Calculations on Ti2ZrMoC4 in R3m with PET-OMAD-S (machine-learned potential) yield a unit cell volume (hexagonal axes) of 254.3 Å³, a number of atoms in the cell of 24 and a volume per atom of 10.60 Å³.
Calculations on RuMn3N in C2 with DFT-PBE (remark: not the ground state; doubtful) yield a unit cell volume (Z = 4) of 228.7 Å³.